Calculated properties

PBEsol gives RbTlCa6Nb16O32 (P1) a volume of the conventional unit cell of 728.0 Å³, a number of formula units Z of 1 and a volume per atom of 13.00 Å³.
r2SCAN predicts that Nb2MnFe3 (P6_3/mmc) has a volume of the conventional unit cell of 165.0 Å³ and a number of formula units Z of 2.
PBEsol gives Zr3RhCu2Al3 (P-62m) a volume of the conventional unit cell of 148.2 Å³, a number of atoms in the cell of 9 and a volume per atom of 16.47 Å³.
r2SCAN gives Sn3WO6 (R-3) a volume of the conventional unit cell (hexagonal axes) of 888.0 Å³, a number of formula units Z of 6 and a volume per atom of 14.80 Å³.
PBE gives ordered GeTe0.5S0.5 (Pm) a volume of the conventional unit cell (4 atoms) of 105.6 Å³.
MACE-MPA-0 (machine-learned potential) predicts that YTaN2O (P3_221) has a volume of the conventional unit cell of 191.2 Å³ and a number of atoms in the cell of 15.
PET-OMAD-S (machine-learned potential) gives Sn5Cd2Se3Te4 (Imm2) a volume of the conventional unit cell of 778.2 Å³ and a number of formula units Z of 2.
r2SCAN+U predicts that CeBiFe2O6 (Pc) has a volume of the conventional unit cell (20 atoms) of 242.4 Å³.
EAM (force field) gives MoSi2-type AlAu2 (I4/mmm) a volume of the conventional unit cell of 104.2 Å³ and a number of formula units Z of 2.
r2SCAN+rVV10 gives PtSeBr (C2/m) a volume of the conventional unit cell (Z = 4) of 300.7 Å³ and a volume per atom of 25.06 Å³.
PET-OMat-S (machine-learned potential) predicts that CuIn5 (P4/mmm) has a volume of the conventional unit cell of 144.9 Å³ and a number of atoms in the cell of 6.
PBE gives ordered Cs0.5Li0.5Cl (P4/nmm) a volume of the conventional unit cell of 236.0 Å³, a number of atoms in the cell of 8 and a volume per atom of 29.50 Å³.
r2SCAN gives InN (indium(III) nitride) a volume of the conventional unit cell (Z = 2) of 62.58 Å³.
r2SCAN gives Sr2Cu3Ga (P6/mmm) a volume of the conventional unit cell of 275.4 Å³ and a number of formula units Z of 2.
PBEsol predicts that AlWMo (I4mm) has a volume of the conventional unit cell of 91.89 Å³ and a number of formula units Z of 2.
PET-MAD-S 1.6 (machine-learned potential) gives SnGe5 (P2_1) a volume of the conventional unit cell (12 atoms) of 270.3 Å³ and a volume per atom of 22.52 Å³.
r2SCAN+rVV10 predicts that MoVSe2Te2 (Pm) has a volume of the conventional unit cell (Z = 2) of 278.5 Å³.
r2SCAN predicts that PtPd (P-6m2) has a volume of the conventional unit cell of 30.32 Å³, a number of formula units Z of 1 and a volume per atom of 15.16 Å³.
vdW-DF2 gives CaWS4 (I41/a) a volume of the conventional unit cell (24 atoms) of 628.5 Å³.
r2SCAN gives Cs2LiRhH6 (P-3m1) a volume of the conventional unit cell (Z = 1) of 167.4 Å³.
PBEsol predicts that Ta3W3Ti2 (Immm) has a volume of the conventional unit cell of 263.7 Å³ and a number of formula units Z of 2.
PBEsol gives Cu2Ge (P4/nmm) a volume of the conventional unit cell (Z = 2) of 80.81 Å³.
r2SCAN+D3(BJ) predicts that C4H16B5NO11 (P1) (remark: doubtful: the cell isn't fully relaxed) has a volume of the conventional unit cell of 675.1 Å³, a number of formula units Z of 2 and a volume per atom of 9.123 Å³.
r2SCAN predicts that Ca3Y2Te2SeS2 (R3m) has a volume of the conventional unit cell (hexagonal axes) of 782.4 Å³ and a number of formula units Z of 3.
PBEsol predicts that Pt4GeTe5 (R-3m) has a volume of the conventional unit cell (hexagonal axes) of 645.2 Å³ and a number of formula units Z of 3.
r2SCAN gives VRe2N2 (P6_3/mmc) a volume of the conventional unit cell of 102.6 Å³, a number of formula units Z of 2 and a volume per atom of 10.26 Å³.
r2SCAN gives WMoSi4 (Cccm) a volume of the conventional unit cell of 320.4 Å³ and a number of formula units Z of 4.
r2SCAN gives Ba2In3Sn (Cm) a volume of the conventional unit cell of 399.8 Å³ and a number of formula units Z of 2.
r2SCAN-L gives YGa3Al2 (P-3m1) a volume of the conventional unit cell (Z = 1) of 110.9 Å³ and a volume per atom of 18.48 Å³.
r2SCAN predicts that Ca3Y3Ni4Al6O24 (R-3c) has a volume of the conventional unit cell (hexagonal axes, Z = 6) of 2602 Å³ and a volume per atom of 10.84 Å³.
r2SCAN predicts that LaScN2 (R-3m) has a volume of the conventional unit cell (hexagonal axes) of 177.5 Å³ and a number of formula units Z of 3.
r2SCAN+rVV10 gives HoInCl6 (C2) a volume of the conventional unit cell (Z = 2) of 444.0 Å³.